First-principles data

Calculations on a neutral vacant vanadium site (Va_{V}) in Cr3Si-type V3Ge (V-rich growth conditions) with r2SCAN meta-GGA yield an E_f (unrelaxed) of 2.25 eV. With r2SCAN meta-GGA, we obtain for a neutral vacant Sr site (Va_{Sr}) in SrSc2S4 in #62 (Sr-rich growth conditions) an E_f (unrelaxed) of 7.44 eV and a ΔM_net of 0.0 μ_B.